Simulation summary

Q: What does r2SCAN give for intermetallic Pd5Sn3 (Cmmm)?
A: The conventional cell volume is 274.1 Å³, the number of formula units Z is 2 and the volume per atom is 17.13 Å³.

Q: What does PBEsol give for the tantalum vanadium nitride Ta2VN3 (Cm)?
A: The conventional cell volume is 119.4 Å³ and the number of formula units Z is 2.

Q: What does PBEsol give for TiNbCo5Pt (Pmm2)?
A: The unit cell volume (8 atoms) is 94.98 Å³.

Task: estimate the r2SCAN result for intermetallic BaNi2Al9 (P6/mmm).
Answer: conventional cell volume (12 atoms) 214.1 Å³

Q: What does r2SCAN give for the lithium protactinium oxide LiPaO3 (Cmcm)?
A: The cell volume V (Z = 4) is 230.0 Å³.

Task: estimate the PBEsol result for the chromium niobium carbide CrNbC2 (Pmm2).
Answer: unit cell volume (Z = 1) 38.93 Å³

Task: estimate the rev-vdW-DF2 result for marcasite iron ditelluride.
Answer: volume of the conventional unit cell (Z = 2) 126.5 Å³ and volume per atom 21.09 Å³

Task: estimate the r2SCAN result for ScRuGa2 (P21/m).
Answer: unit cell volume (8 atoms) 131.0 Å³